DFT results

Q: What does r²SCAN give for the (100) facet of K2SiAs2 in Ibam, no. 72?
A: The surface energy is 0.29 J/m².

Task: estimate the r²SCAN result for Mg3SiO4F2 in Pnma.
Answer: c-axis electron effective mass 0.45 mₑ, electron effective mass along the b axis 0.46 mₑ and electron effective mass along the a axis 0.47 mₑ

Q: What does r²SCAN give for ScSn in Cmcm?
A: The position of the reflectivity dip is 540 nm and the reflectance at the dip minimum is 40 %.

Task: estimate the r²SCAN result for the point defect V_Ba⁰ in barium iron sulfide (Ba6Fe25S27) in P-4m2, no. 115 (2e site (0, 0, 0.2), under Ba-rich conditions).
Answer: formation energy 3.47 eV

Q: What does r2SCAN + spin-orbit coupling give for electron carriers in strontium hafnium tin oxide (Sr2HfSnO6) in P21/c, no. 14?
A: The thermopower at room temperature for a doping level of 1e+18 cm⁻³ is -380 uV/K, the thermopower at room temperature for a doping level of 1e+19 cm⁻³ is -193 uV/K, the thermopower at room temperature for a doping level of 1e+20 cm⁻³ is -88 uV/K and the thermopower at room temperature for a doping level of 1e+21 cm⁻³ is -40 uV/K.

Q: What does r²SCAN give for Zn5Ga3 intermetallic in I-4m2, no. 119?
A: The imaginary part of the interband dielectric function at 0.5 eV is 215, the imaginary part of the interband dielectric function at 0.75 eV is 72, the imaginary part of the interband dielectric function at 1 eV is 34, the imaginary part of the interband dielectric function at 1.25 eV is 22, the imaginary part of the interband dielectric function at 1.5 eV is 21 and the imaginary part of the interband dielectric function at 2 eV is 21.

Q: What does AM05 give for the point defect Ag_Cu in CuBC4N4 in P-43m, no. 215 (1-in-4 replacement) (remark: doubtful: it includes the strain energy of another functional's geometry)?
A: The substitution energy is 0.95 eV.

Task: estimate the strained cells' levels (r2SCAN, without spin-orbit coupling) result for zinc indium telluride (Zn5In2Te8) in I-4m2, no. 119.
Answer: CBM deformation potential E_def 3.1 eV

Task: estimate the r2SCAN + spin-orbit coupling result for ZrCo2Ni in P4/mmm.
Answer: anisotropy constant K 1.32 MJ/m³, anisotropy energy E_ani 0.22 meV per magnetic atom, magnetic anisotropy field HK 8.2 T, magnetic hardness parameter κ 3.19, BH_max limit 33 kJ/m³ and spin magnetization μ₀M 0.40 T

Q: What does r²SCAN give for the (01-12) facet of BaIr2Cu intermetallic in R3m, no. 160 (Cu-terminated, with BaIr beneath and, on the other side, Ir-terminated, with BaIr beneath)?
A: The average surface formation energy is 1.43 J/m² and the mean surface stress (fxx + fyy)/2 (tension positive) is 0.9 N/m.

Task: estimate the GGA-PBEsol result for InGa3Sb2As2 in Amm2, no. 38.
Answer: cell volume per atom 27.0 A^3/atom

Task: estimate the r²SCAN result for the (102) surface of chalcopyrite CuAlSe2 in I-42d (ending in CuAlSe2 over CuAlSe2, from the bulk band edges).
Answer: surface IP 5.35 eV

Task: estimate the r²SCAN result for BaPdSi3 in I4mm.
Answer: pressure derivative of the highest mode frequency 5.4 cm-1/GPa, mode Grüneisen parameter γ of the highest optical phonon 1.28, minimum Grüneisen coefficient of vibrational modes with wavenumbers of at least 50 cm-1 1.26 and bulk modulus of elasticity 81 GPa

Q: What does r2SCAN+rVV10 give for C16H17NO2 in P-1, no. 2?
A: The formation enthalpy is -0.17 eV per atom.

Task: estimate the r2SCAN+rVV10 result for Cs3AuBrF in P21/m, no. 11.
Answer: number of 2p electrons per fluorine atom in filled states 5.8 and band center ε_2p − E_VBM of occupied F states -1.54 eV

Q: What does r2SCAN+rVV10 give for ytterbium bromide (YbBr2) in Pbcn, no. 60 (300 K)?
A: The phonon frequency at 50% of cumulative κ_lat (grain size 100 nm) is 27 cm⁻¹ and the phonon frequency at 90% of cumulative κ_lat (grain size 100 nm) is 89 cm⁻¹.

Task: estimate the r²SCAN result for the (010) facet of zirconium nitride (Zr5N2) in C2/c, no. 15.
Answer: WF 3.41 eV

Q: What does r²SCAN give for cobalt telluride (CoTe) in P63/mmc, no. 194?
A: The misfit strain for the best simple symmetry-preserving match to Ni(111) is 5.9 %.

Q: What does HSE06 give for electrons in TbCu4In in F-43m?
A: The thermopower at room temperature for a doping level of 1e+18 cm⁻³ is 9 uV/K, the thermopower at room temperature for a doping level of 1e+19 cm⁻³ is 1 uV/K and the thermopower at room temperature for a doping level of 1e+20 cm⁻³ is -35 uV/K.

Q: What does r2SCAN+rVV10 shifted to the HSE06 gap give for VHBrCl6 in P1, no. 1?
A: The theoretical onset–gap separation (E_onset − E_gap) is 0.11 eV, the energy at which direct absorption first reaches 10 per micrometre is 2.45 eV, the direct absorption coefficient at 589 nm is 0.00 per μm and the ideal PCE at 0.5 μm absorber thickness (direct transitions only) is 9.0 %.

Q: What does r²SCAN give for PuNi4Cd intermetallic in F-43m, no. 216?
A: The imaginary part of the interband dielectric function at 0.5 eV is 78, the imaginary part of the interband dielectric function at 0.75 eV is 61, the imaginary part of the interband dielectric function at 1 eV is 53, the imaginary part of the interband dielectric function at 1.25 eV is 38, the imaginary part of the interband dielectric function at 1.5 eV is 29 and the imaginary part of the interband dielectric function at 2 eV is 22.

Q: What does PBEsol+DMFT give for Ba4CuAgAu2O8 in I4/mmm, no. 139 (pressurized to 5 GPa)?
A: The largest lasting magnetic moment of any d shell in the paramagnetic regime is 0.047 Bohr magnetons, the largest instantaneous d-shell moment m_inst is 0.783 Bohr magnetons and the quasiparticle mass renormalization is 1.011.

Q: What does r2SCAN+rVV10 give for RbLuCuSe3 in Cmcm?
A: The imaginary part of the interband dielectric function at 3 eV is 0.57 and the imaginary part of the interband dielectric function at 5 eV is 3.5.

Q: What does r²SCAN give for the (10-11) facet of MgAl3 intermetallic in R-3m, no. 166?
A: The surface energy is 0.86 J/m².